Task: estimate the r2SCAN+rVV10 result for PbScInBr₆ in P312.
Answer: single-crystal elastic constant C11 32.0 GPa, single-crystal elastic constant C12 24.7 GPa, single-crystal elastic constant C13 13.5 GPa, single-crystal elastic constant C33 18.7 GPa, single-crystal elastic constant C44 7.0 GPa and single-crystal elastic constant C15 -3.2 GPa

Task: estimate the r2SCAN result for CaPt₂Cu₃ in P6/mmm.
Answer: bulk resistivity times mean free path along the axis where the product is largest 14.0 ×10⁻¹⁶ Ω m²

Q: What does r2SCAN give for ScMn₆Sn₄Ge₂ in P6/mmm?
A: The shear elastic modulus is 57.3 GPa, the modulus of elasticity is 136 GPa, the Poisson's coefficient ν is 0.19, the mass per unit volume is 7.34 g/cm3, the bulk modulus is 70.0 GPa and the elastic anisotropy index Aᵁ is 0.15.

Q: What does r2SCAN+rVV10 give for YZn₃Sb₃ in P6₃/mmc?
A: The computed direct gap Eg^dir is 0.35 eV and the computed band gap with SOC is 0.00 eV.